Computed values

compound; symmetry; case; theory; surface ionization energy [eV]
Ca6MoO8(001) surface; I4/mmm; O-terminated, with Ca4O2 beneath, from the bulk band edges; HSE06; 2.97
tetragonal Sr2MgWO6(001) surface; -; MgWO4-terminated, with Sr2O2 beneath, from the bulk band edges; HSE06; 7.04